Task: estimate the r2SCAN+rVV10 result for SbSeH in No. 2.
Answer: conventional cell volume (Z = 2) 132.0 Å³

Task: estimate the BEEF-vdW result for Cu7Si2 in P-3m1.
Answer: volume of the conventional unit cell (Z = 1) 111.0 Å³ and volume per atom 12.34 Å³

Q: What does WC give for Zn3SSe2 in P3m1?
A: The unit cell volume is 255.8 Å³ and the number of formula units Z is 2.

Task: estimate the MACE-MPA-0 (machine-learned potential) result for Al$_{4}$InN$_{5}$ in No. 166.
Answer: unit cell volume (hexagonal axes, 30 atoms) 279.4 Å³ and volume per atom 9.314 Å³